Calculated properties

* kuksite (Pb3Zn3(TeO6)(PO4)2), electrons as charge carriers: r2SCAN with spin–orbit coupling Seebeck coefficient at 600 K (doping 1e+18 per cm³) -511 μV/K, Seebeck coefficient at 600 K (doping 1e+19 per cm³) -315 μV/K, Seebeck coefficient at 600 K (doping 1e+20 per cm³) -137 μV/K, Seebeck coefficient at 600 K (doping 1e+21 per cm³) -31 μV/K
* MgGa2SnN4 (#121): HSE06 calculated least direct gap 2.40 eV, calculated band gap with spin-orbit coupling 2.40 eV, calculated least direct gap with spin-orbit coupling 2.40 eV
* KNaCe2Br8 (#10): r2SCAN+U mean Bader basin volume (K) 21.9 Å³, mean Bader basin volume (Na) 10.3 Å³, mean Bader basin volume (Ce) 21.5 Å³, mean Bader basin volume (Br) 45.0 Å³
* Ta3V3C (#123): r2SCAN largest atomic moment 0.69 μB, magnetisation 0.00 T, size of the spin polarisation at Fermi level 0.00 %, lead of parallel spins over the best other order -7 meV per magnetic atom
* Zn4TeSe3 (#215), Te-site F, in the growth that favours it most: r2SCAN+rVV10 with HSE06 band edges formation energy with Fermi level in mid gap 1.29 eV
* Mg6IrRh2 (#164): PET-OMAD-S (machine-learned potential) lowest optical phonon at the zone centre (negative if imaginary) 71.06 cm⁻¹
* GaO (#44): r2SCAN (remark: without LO-TO splitting) highest zone-center phonon 645 cm-1
* TiGeO4 (#65), electrons as charge carriers: HSE06 with spin–orbit coupling highest power factor over relaxation time (with a coefficient of at least 100 microvolt per K, 600 K) 9.8 ×10¹⁰ W/(m K² s), highest power factor over relaxation time (with a coefficient of at least 100 microvolt per K, 900 K) 21 ×10¹⁰ W/(m K² s)
* Ca2CuZnO4 (#123): vdW-DF-cx (remark: doubtful: it includes the strain energy of another functional's geometry) formation energy -2.02 eV/atom
* Bi2TiO5 (Pnma): r2SCAN electrons per atom (filled shells, Bi 6s) 1.8, band centre from the valence band top (filled shells, Bi 6s) -8.14 eV, electrons per atom (filled shells, Bi 6p) 1.3, band centre from the valence band top (filled shells, Bi 6p) -3.75 eV, electrons per atom (filled shells, Ti 3d) 2.0, band centre from the valence band top (filled shells, Ti 3d) -3.25 eV
* Sc6AlN7 (#148): EV93 mean electronic relative permittivity 10.16, long-wavelength refractive index (mean over directions) 3.188
* RbAg3S2 (#12): r2SCAN mean phonon frequency (Rb) 69 cm-1, mean phonon frequency (Ag) 76 cm-1, mean phonon frequency (S) 200 cm-1
* ZrCo3Al2 (#123): r2SCAN field gradient Vzz (Zr) 7.05 ×10²¹ V/m², field gradient's asymmetry (Zr) 0.39, quadrupole coupling size (Zr) 30.0 MHz, highest NQR line (Zr) 8.74 MHz, field gradient Vzz (Al) -0.54 ×10²¹ V/m², field gradient's asymmetry (Al) 0.22
* Ti2RuCu (#123): r2SCAN wavelength (dip in reflectance) 450 nm, reflectance (dip in reflectance) 49 %
* Y2Sc2Si2N (#139): r2SCAN permittivity at 633 nm (ε1) 5.6, permittivity at 633 nm (ε2) 18
* Ba2Pd3Zn5 (#72): r2SCAN permittivity at 633 nm (ε1) -11, permittivity at 633 nm (ε2) 16
* beta-Ag2Te (#14): r2SCAN mean phonon frequency (Ag) 75 cm-1, mean phonon frequency (Te) 94 cm-1
* In2Ga2As3Sb (#156): r2SCAN formation energy -0.30 eV/atom
* Ca3BiSb (Pmmn): r2SCAN with spin–orbit coupling (remark: The undoped crystal's own electrons and holes change the coefficient by 10 μV/K or more up to 10¹⁸ per cm³ at 600 K and up to 10¹⁹ at 900 K, and the second set's often at heavier doping and lower temperature too. Those values hang on the gap, and on giving electrons and holes the same relaxation time. r2SCAN usually makes a gap too narrow) undoped Seebeck coefficient (a, 600 K) -223 μV/K, undoped Seebeck coefficient (a, 900 K) -209 μV/K, undoped Seebeck coefficient (b, 600 K) 641 μV/K, undoped Seebeck coefficient (b, 900 K) 456 μV/K, undoped Seebeck coefficient (c, 600 K) -432 μV/K, undoped Seebeck coefficient (c, 900 K) -383 μV/K
* KPF6 (#148): PBEsol formation energy -2.85 eV/atom [observed: KPF6 (phase not stated): formation enthalpy -2350.6 kJ/mol]
* CaMg6NiO8 (#123), at 600 K: r2SCAN+U frequency below which heat is carried in 100 nm grains (50%) 135 cm-1, frequency below which heat is carried in 100 nm grains (90%) 371 cm-1
* Sc3ZrNi (#12): r2SCAN states at the Fermi level per eV per atom of its element (Sc 3d) 0.91, states at the Fermi level per eV per atom of its element (Zr 4d) 1.24, states at the Fermi level per eV per atom of its element (Ni 3d) 0.51
* Sc3Au2In (P-3m1): r2SCAN field gradient Vzz (In) -6.26 ×10²¹ V/m², field gradient's asymmetry (In) 0.00, quadrupole coupling size (In) 117 MHz, highest NQR line (In) 19.5 MHz
* RbMnPaN3 (#11): r2SCAN shifted to the HSE06 gap refractive index at long wavelengths 2.39, electronic permittivity 5.71, refractive index at 589 nm 2.65, birefringence at long wavelengths 0.652, birefringence at 589 nm 0.980, onset of direct absorption at 1 per μm 2.49 eV